{"compound": "Ta3VMoSe10", "space_group": "R3m, no. 160", "method": "r2SCAN+rVV10", "spin polarization of the current [%]": -4}
{"compound": "K2BaZn3F12", "space_group": "R-3m, no. 166", "method": "r²SCAN", "spin polarization of the current [%]": -100}
{"compound": "Na3Eu3AlP4", "space_group": "P63mc, no. 186", "method": "r²SCAN", "spin polarization of the current [%]": 100}